Simulation summary

According to DD-r2SCANH with spin-orbit coupling, Cs2HgSnTe4 (I-42m) has an E_g^dir − E_g (DD-r2SCANH) of 0.69 eV.

At the DD-r2SCANH with spin-orbit coupling level, Li4Bi2O5 (P-1) shows an E_g^dir − E_g (DD-r2SCANH) of 0.04 eV.

At the DD-r2SCANH with spin-orbit coupling level, K2PbCl4 (Pbam) shows an E_g^dir − E_g (DD-r2SCANH) of 0.41 eV.

At the DD-r2SCANH with spin-orbit coupling level, Sr2In2SnS7 (P2_1/m) shows an E_g^dir − E_g (DD-r2SCANH) of 0.05 eV.